Crystal & Symmetry & Method & Result \\
\hline
SbB3O6 & C2 & DFT-LDA & volume of the conventional unit cell 208.6 Å³; number of formula units Z 2; volume per atom 10.43 Å³ \\
tetragonal MoRh$_3$Al$_2$ & P4/mmm, tetragonal & DFT-LDA & volume of the conventional unit cell 79.58 Å³; number of formula units Z 1 \\
AgCu2AsTe4 & I-42m & r²SCAN & volume of the conventional unit cell (Z = 2) 448.3 Å³ \\
monoclinic ScGaAl$_8$N$_{10}$ & Cm, monoclinic & BEEF-vdW & volume of the conventional unit cell 446.4 Å³; number of formula units Z 2 \\
tetragonal Sr$_2$SnZrO$_6$ & P4/mmm, tetragonal & GGA-PBE & volume of the conventional unit cell 142.3 Å³; number of atoms in the cell 10 \\
orthorhombic Mo$_3$Ru$_3$AgAl & Pmm2, orthorhombic & GGA-PBEsol & volume of the conventional unit cell (8 atoms) 117.2 Å³ \\
cubic MoCo$_2$Al & Fm$\bar{3}$m, cubic & GGA-PBEsol & volume of the conventional unit cell (Z = 4) 197.1 Å³; volume per atom 12.32 Å³ \\
tetragonal NaScRu$_2$O$_6$ & I$\bar{4}$2m, tetragonal & WC & volume of the conventional unit cell (20 atoms) 218.9 Å³ \\
orthorhombic PbPN$_3$ & Amm2, orthorhombic & GGA-PBEsol & volume of the conventional unit cell (10 atoms) 147.7 Å³; volume per atom 14.77 Å³ \\
La2ZnNiO5 & Ima2 & r²SCAN+U & volume of the conventional unit cell (Z = 4) 486.4 Å³ \\
orthorhombic Sr$_4$Zr$_3$O$_{10}$ & Pbca, orthorhombic & r²SCAN & volume of the conventional unit cell (68 atoms) 988.0 Å³; volume per atom 14.53 Å³ \\
monoclinic In$_4$N$_3$P & Cm, monoclinic & PET-OMAD-S (machine-learned potential) & volume of the conventional unit cell 283.7 Å³; number of atoms in the cell 16; volume per atom 17.73 Å³ \\
CaTlO6I & P312 & r²SCAN & volume of the conventional unit cell 127.1 Å³; number of formula units Z 1; volume per atom 14.12 Å³ \\
trigonal Hf$_2$Ni$_3$CuGa$_2$ & P3m1, trigonal & r²SCAN & volume of the conventional unit cell 114.1 Å³; number of formula units Z 1; volume per atom 14.27 Å³ \\
cubic RuTeSe & P2$_1$3, cubic & HSE & volume of the conventional unit cell (Z = 4) 235.0 Å³ \\
MnZrV2O8 & I-4 & r²SCAN+U & volume of the conventional unit cell 255.8 Å³; number of formula units Z 2 \\
tetragonal Ni$_2$AgAl$_3$ & P4/mmm, tetragonal & r²SCAN+rVV10 & volume of the conventional unit cell (Z = 1) 78.50 Å³ \\
CaLa4HgSe8 & I-4 & PBE+D3(BJ) & volume of the conventional unit cell (Z = 2) 728.6 Å³; volume per atom 26.02 Å³ \\
AlB2-type scandium diboride & - & DFT-LDA & volume of the conventional unit cell (3 atoms) 28.74 Å³ \\
trigonal Ga$_5$AlAs$_6$ & P3m1, trigonal & GFN1-xTB (tight binding) & volume of the conventional unit cell 283.9 Å³; number of formula units Z 1; volume per atom 23.66 Å³ \\
AuHf8Ti15O48 & Cm & r²SCAN & volume of the conventional unit cell 1663 Å³; number of formula units Z 2 \\
tetragonal CuHg$_2$InSe$_4$ & I$\bar{4}$2m, tetragonal & r²SCAN+rVV10 & volume of the conventional unit cell (16 atoms) 424.2 Å³ \\
cubic Fe (elemental iron) & Fm$\bar{3}$m, cubic & PET-OMat-S (machine-learned potential) & volume of the conventional unit cell (4 atoms) 41.30 Å³; volume per atom 10.33 Å³ \\
monoclinic Mg$_2$Ge$_3$O$_8$ & C2/m, monoclinic & r²SCANh & volume of the conventional unit cell (Z = 2) 266.0 Å³ \\
trigonal TiO$_2$ (titanium(IV) oxide) & P3$_1$21, trigonal & GGA-PBE & volume of the conventional unit cell 181.6 Å³; number of atoms in the cell 9 \\
CsCl-type thallium monobromide & - & HSE06+D3 & volume of the conventional unit cell (2 atoms) 60.64 Å³ \\
monoclinic Cs$_2$TiSiO$_5$ & C2/m, monoclinic & r²SCAN & volume of the conventional unit cell (36 atoms) 729.4 Å³ \\
MgPo & F-43m & revTPSS & volume of the conventional unit cell (8 atoms) 297.1 Å³; volume per atom 37.14 Å³ \\
tetragonal InAl$_2$NAs$_2$ & I$\bar{4}$m2, tetragonal & GGA-PBE & volume of the conventional unit cell 235.7 Å³; number of formula units Z 2 \\
tetragonal Fe$_3$GaCd$_2$ & P4/mmm, tetragonal & GGA-PBEsol & volume of the conventional unit cell (6 atoms) 85.34 Å³; volume per atom 14.22 Å³ \\
orthorhombic ScHfRu$_2$ & Immm, orthorhombic & r²SCAN+rVV10 & volume of the conventional unit cell 130.7 Å³; number of formula units Z 2; volume per atom 16.34 Å³ \\
CsBr3 & R-3m & r²SCAN & volume of the conventional unit cell (hexagonal axes, 12 atoms) 710.9 Å³ \\